Calculated properties

hexagonal Pd$_6$GeSi$_2$ (#174)
functional: DFT-PBEsol
unit cell volume (9 atoms): 127.4 Å³

monoclinic SnGaZnAs$_3$ (#4)
functional: r²SCAN+rVV10
unit cell volume: 579.4 Å³
number of atoms in the cell: 24

triclinic V$_7$RuLa$_8$O$_{32}$ (#1)
functional: DFT-HSE06
unit cell volume (Z = 1): 670.1 Å³
volume per atom: 13.96 Å³

orthorhombic BaSi (#63)
functional: DFT-r2SCAN
unit cell volume (Z = 4): 253.0 Å³
volume per atom: 31.63 Å³

tetragonal Ag$_2$Na$_2$TeSe (#99)
functional: PET-MAD-S 1.6 (machine-learned potential)
unit cell volume: 142.5 Å³
number of formula units Z: 1

monoclinic VOF (#14)
functional: DFT-PBEsol
unit cell volume (Z = 4): 120.0 Å³

tetragonal SnTiS$_4$ (#119)
functional: vdW-DF-C09
unit cell volume: 283.6 Å³
number of formula units Z: 2
volume per atom: 23.63 Å³

tetragonal RuSc$_2$Lu (#121)
functional: DFT-r2SCAN
unit cell volume: 697.6 Å³
number of formula units Z: 8
volume per atom: 21.80 Å³

cubic Cu$_4$PtAl (#216)
functional: EAM (force field)
unit cell volume (24 atoms): 309.2 Å³

monoclinic HgLu$_2$O$_4$ (#12)
functional: DFT-r2SCAN
unit cell volume: 393.1 Å³
number of atoms in the cell: 28

tetragonal Au$_4$VTa$_7$ (#107)
functional: DFT-HSE06
unit cell volume: 415.5 Å³
number of atoms in the cell: 24

orthorhombic Li$_4$GeS$_4$ (#62)
functional: vdW-DF3-opt2
unit cell volume (Z = 4): 660.6 Å³

rhombohedral InGaAsBi (#160)
functional: DFT-PBEsol
unit cell volume (hexagonal axes, Z = 3): 358.2 Å³

10H-SiC (P3m1)
functional: DFT-HSE06
unit cell volume: 205.2 Å³
number of atoms in the cell: 20
volume per atom: 10.26 Å³

tetragonal HgSn$_2$S$_3$ (#139)
functional: rVV10
unit cell volume: 291.7 Å³
number of atoms in the cell: 12

ZnAlSiN3 (Cm)
functional: DFT-r2SCAN
unit cell volume (12 atoms): 123.8 Å³

NaBaPtP (Pnma)
functional: DFT-PBE
unit cell volume (Z = 4): 386.4 Å³

tetragonal Ga$_2$Ir$_4$Sr$_4$SiGe (#107)
functional: DFT-r2SCAN
unit cell volume (24 atoms): 557.8 Å³

cubic Al$_2$RuHf (#216)
functional: vdW-DF3-opt1
unit cell volume (Z = 4): 249.8 Å³

orthorhombic LiO$_2$ (#71)
functional: DFT-r2SCAN
unit cell volume (Z = 4): 108.4 Å³

triclinic W$_{16}$BiSr$_7$O$_{48}$ (#1)
functional: r²SCAN+U
unit cell volume (72 atoms): 1029 Å³

Ti3MoCuNi (I4/mmm)
functional: EAM (force field)
unit cell volume: 365.6 Å³
number of atoms in the cell: 24

ScPb2TaO6 (Amm2)
functional: DFT-PBE
unit cell volume: 284.3 Å³
number of formula units Z: 2
volume per atom: 14.21 Å³

orthorhombic Si$_2$H$_6$Te (#42)
functional: r²SCAN+rVV10
unit cell volume (36 atoms): 570.2 Å³

1T-NbTe$_2$ (#164)
functional: HSE06+D3(BJ)
unit cell volume: 71.66 Å³
number of formula units Z: 1

rhombohedral Al$_3$In$_2$As$_5$ (#160)
functional: DFT (LDA)
unit cell volume (hexagonal axes): 729.3 Å³
number of formula units Z: 3

rhombohedral CuPdPt$_2$Mg$_4$ (#166)
functional: SOGGA11
unit cell volume (hexagonal axes, Z = 3): 384.7 Å³

tetragonal CdBeGe$_2$As$_4$ (#82)
functional: SevenNet-0 (machine-learned potential)
unit cell volume: 369.6 Å³
number of atoms in the cell: 16

orthorhombic MoW (#65)
functional: PET-OMat-S (machine-learned potential)
unit cell volume: 63.94 Å³
number of atoms in the cell: 4

trigonal CuPtCo (#156)
functional: DFT-PBEsol
unit cell volume: 37.95 Å³
number of formula units Z: 1

In3SbTe6 (P21/m)
functional: r²SCAN+rVV10
unit cell volume (Z = 2): 651.8 Å³

cubic ZnCd$_3$Se$_4$ (#215)
functional: PBEsol+D3(BJ)
unit cell volume: 206.8 Å³
number of formula units Z: 1
volume per atom: 25.85 Å³